Computed values

Crystal & Symmetry & Method & Result \\
\hline
PaPuO4 & I4_1/amd & r2SCAN meta-GGA & magnitude of the spin contribution to the protactinium magnetic moment in the presence of SOC 0.17 μB; magnitude of the spin contribution to the plutonium magnetic moment in the presence of SOC 4.10 μB; total spin magnetic moment with spin-orbit coupling 4.80 μB per formula unit \\
TiNbSb & I4/mmm & r2SCAN meta-GGA & magnitude of the spin contribution to the titanium magnetic moment in the presence of SOC 0.60 μB \\
Li7PuO6 & R3 & r2SCAN meta-GGA & magnitude of the spin contribution to the plutonium magnetic moment in the presence of SOC 2.53 μB; total spin magnetic moment with spin-orbit coupling 2.83 μB per formula unit \\
K2HgUI6 & R3 & r2SCAN+U & magnitude of the spin contribution to the uranium magnetic moment in the presence of SOC 1.99 μB; total spin magnetic moment with spin-orbit coupling 1.92 μB per formula unit \\
Nb3WSe8 & Cm & r2SCAN+rVV10 & magnitude of the spin contribution to the tungsten magnetic moment in the presence of SOC 0.16 μB \\
EuUO3 & Pnma & r2SCAN+U & magnitude of the spin contribution to the europium magnetic moment in the presence of SOC 6.62 μB; magnitude of the spin contribution to the uranium magnetic moment in the presence of SOC 1.64 μB; total spin magnetic moment with spin-orbit coupling 8.88 μB per formula unit \\
NpSe2BrCl & P-1 & r2SCAN+rVV10 & magnitude of the spin contribution to the neptunium magnetic moment in the presence of SOC 2.97 μB \\
NaNpMoO6 & P-31c & r2SCAN meta-GGA & magnitude of the spin contribution to the neptunium magnetic moment in the presence of SOC 1.33 μB; magnitude of the spin contribution to the molybdenum magnetic moment in the presence of SOC 0.29 μB; total spin magnetic moment with spin-orbit coupling 1.87 μB per formula unit \\
NiPd4Pt & P2/m & r2SCAN meta-GGA & magnitude of the spin contribution to the nickel magnetic moment in the presence of SOC 1.20 μB; magnitude of the spin contribution to the palladium magnetic moment in the presence of SOC 0.28 μB; magnitude of the spin contribution to the platinum magnetic moment in the presence of SOC 0.30 μB; total spin magnetic moment with spin-orbit coupling 2.50 μB per formula unit \\
MnIr6In5 & Cmmm & r2SCAN meta-GGA & magnitude of the spin contribution to the manganese magnetic moment in the presence of SOC 4.05 μB; magnitude of the spin contribution to the iridium magnetic moment in the presence of SOC 0.11 μB; total spin magnetic moment with spin-orbit coupling 4.69 μB per formula unit \\
K3NpF6 & P2_1/c & r2SCAN+U & magnitude of the spin contribution to the neptunium magnetic moment in the presence of SOC 3.31 μB; total spin magnetic moment with spin-orbit coupling 3.89 μB per formula unit \\
NiHI3 & P-1 & r2SCAN+U+rVV10 & magnitude of the spin contribution to the nickel magnetic moment in the presence of SOC 1.52 μB \\